First-principles data

* BaSrHfNbO<sub>6</sub> [F-43m, cubic]: PBEsol volume of the conventional unit cell 544.4 Å³, number of atoms in the cell 40
* HfZr<sub>2</sub>TaS<sub>8</sub> [P3m1, trigonal]: PBE+D3(BJ) cell volume (Z = 2) 499.9 Å³
* SrCaBiI [R3m, rhombohedral]: LAK unit cell volume (hexagonal axes, 12 atoms) 481.0 Å³, volume per atom 40.08 Å³
* CuNi2O3 [I4/mmm]: SevenNet-0 (machine-learned potential) unit cell volume 111.4 Å³, number of formula units Z 2
* Li<sub>13</sub>Mn<sub>4</sub>(PO<sub>4</sub>)<sub>3</sub>P<sub>4</sub> [I-42m, tetragonal]: HSE06 cell volume V (Z = 2) 884.2 Å³
* AcSi<sub>2</sub> [I4<sub>1</sub>/amd, tetragonal]: r2SCAN+rVV10 cell volume V 284.5 Å³, number of formula units Z 4
* inverse spinel CoFe<sub>2</sub>O<sub>4</sub> [Imma, orthorhombic]: r²SCAN volume of the unit cell 287.8 Å³, number of formula units Z 4
* TaAu2 [I4/mmm]: r²SCAN unit cell volume (Z = 2) 104.4 Å³